First-principles data

## ordered CaTe₀.₅S₀.₅ [P6₃/mmc]
r²SCAN+rVV10 results
effective mass of conduction electrons within the a–b plane: 0.44 mₑ
electron effective mass me* along the c direction: 0.62 mₑ